{"compound": "actinium zinc silicide (Ac2Zn6Si3)", "space_group": "P-62m", "method": "DFT-r2SCAN", "volume per atom [Å³/atom]": 19.7}